Simulation summary

post-perovskite CaPtO₃; PBEsol, with HSE06's band energies; acoustic phonons' share of the holes' resistance, to the nearest 5%: 0.00 %; momentum relaxation time of holes: 6 fs; hole mobility from full matrix elements, along the best axis: 8 cm²/(V s); size of the Seebeck coefficient with 10¹⁸ holes per cm³, by that model: 700 μV/K; holes' density-of-states mass on HSE06's bands: 7.65 mₑ; weighted hole mobility, the mobility times the density-of-states mass to the power 3/2: 68 cm²/(V s)